r²SCAN predicts that PtCu7 (Fm-3m) has a permittivity at 633 nm (ε1) of -15 and a permittivity at 633 nm (ε2) of 17. r²SCAN gives Ni2ZnSi (Fm-3m, no. 225) a permittivity at 633 nm (ε1) of -0.72 and a permittivity at 633 nm (ε2) of 7.1. r²SCAN gives Ti5Nb5Si6 (Amm2, no. 38) a permittivity at 633 nm (ε1) of 3.8 and a permittivity at 633 nm (ε2) of 27. r²SCAN gives Au2HfIn (Fm-3m) a permittivity at 633 nm (ε1) of -8.8 and a permittivity at 633 nm (ε2) of 25. r²SCAN gives Ca3Mg2Cu7 (R-3m, no. 166) a permittivity at 633 nm (ε1) of -12 and a permittivity at 633 nm (ε2) of 6.7. r²SCAN predicts that LaIrAs2 (Cmcm, no. 63) has a permittivity at 633 nm (ε1) of 4.9 and a permittivity at 633 nm (ε2) of 16. r²SCAN predicts that Ti5NbAl4 (P4/mmm) has a permittivity at 633 nm (ε1) of -1.9 and a permittivity at 633 nm (ε2) of 25. r2SCAN+rVV10 gives Au3SnBi3 (R-3, no. 148) a permittivity at 633 nm (ε1) of -13 and a permittivity at 633 nm (ε2) of 29. r²SCAN gives BaAu3Al (Immm, no. 71) a permittivity at 633 nm (ε1) of -6.2 and a permittivity at 633 nm (ε2) of 12. r²SCAN gives Sc3Cu2Au (P4/mmm, no. 123) a permittivity at 633 nm (ε1) of -3.2 and a permittivity at 633 nm (ε2) of 6.4. r2SCAN+rVV10 gives SrAgSb (P-62m, no. 189) a permittivity at 633 nm (ε1) of 18 and a permittivity at 633 nm (ε2) of 9.4. r²SCAN gives Ti2Pd2Cu2InGa (P-4m2, no. 115) a permittivity at 633 nm (ε1) of 3.5 and a permittivity at 633 nm (ε2) of 14. r²SCAN predicts that Ni3Au2Ga2 (R-3m, no. 166) has a permittivity at 633 nm (ε1) of -7.1 and a permittivity at 633 nm (ε2) of 13. r²SCAN gives Ti6RuAs2 (P-62m, no. 189) a permittivity at 633 nm (ε1) of -3.7 and a permittivity at 633 nm (ε2) of 24. r²SCAN gives CaAg3In2 (Cmcm, no. 63) a permittivity at 633 nm (ε1) of -15 and a permittivity at 633 nm (ε2) of 18. r²SCAN predicts that Cu6GaGe (P-6m2, no. 187) has a permittivity at 633 nm (ε1) of -3.4 and a permittivity at 633 nm (ε2) of 15. r²SCAN gives PuMn2Si2 (I4/mmm) a permittivity at 633 nm (ε1) of 4.2 and a permittivity at 633 nm (ε2) of 23. r²SCAN predicts that LaNi6Ga6 (Immm) has a permittivity at 633 nm (ε1) of -4.9 and a permittivity at 633 nm (ε2) of 16. r²SCAN gives WAlGe (Fdd2) a permittivity at 633 nm (ε1) of 17 and a permittivity at 633 nm (ε2) of 20. r²SCAN gives Ta4SiC2 (Cmcm, no. 63) a permittivity at 633 nm (ε1) of 3.1 and a permittivity at 633 nm (ε2) of 26. r²SCAN predicts that Mg3Zr12Ti (P4/mmm, no. 123) has a permittivity at 633 nm (ε1) of -5.8 and a permittivity at 633 nm (ε2) of 20. r²SCAN gives half-Heusler MnRhSb a permittivity at 633 nm (ε1) of 4.6 and a permittivity at 633 nm (ε2) of 11. r²SCAN predicts that Ni5ZnAl4 (P4/mmm, no. 123) has a permittivity at 633 nm (ε1) of -2.1 and a permittivity at 633 nm (ε2) of 7.8. r²SCAN gives La2IrPd3Ge4 (P-4m2, no. 115) a permittivity at 633 nm (ε1) of -4.2 and a permittivity at 633 nm (ε2) of 15. r²SCAN gives ScZn11 (I41/amd) a permittivity at 633 nm (ε1) of 1.1 and a permittivity at 633 nm (ε2) of 47. r²SCAN predicts that CaY5Al4 (P4/mmm, no. 123) has a permittivity at 633 nm (ε1) of -3.9 and a permittivity at 633 nm (ε2) of 23. r2SCAN+rVV10 predicts that Sn2Ge4Te7 (R-3m, no. 166) has a permittivity at 633 nm (ε1) of 19 and a permittivity at 633 nm (ε2) of 50. r²SCAN gives HfZrCoIr (F-43m, no. 216) a permittivity at 633 nm (ε1) of 6.0 and a permittivity at 633 nm (ε2) of 14. r2SCAN+rVV10 gives Sn5Te4Se (I4/mmm, no. 139) a permittivity at 633 nm (ε1) of -20 and a permittivity at 633 nm (ε2) of 54. r²SCAN predicts that CaRuIrB2 (I-4m2, no. 119) has a permittivity at 633 nm (ε1) of 7.7 and a permittivity at 633 nm (ε2) of 9.1. r²SCAN gives Sc2Mo2C3 (C2/m, no. 12) a permittivity at 633 nm (ε1) of 6.3 and a permittivity at 633 nm (ε2) of 18. r²SCAN predicts that ScPtGa4 (Cmcm, no. 63) has a permittivity at 633 nm (ε1) of 0.02 and a permittivity at 633 nm (ε2) of 30.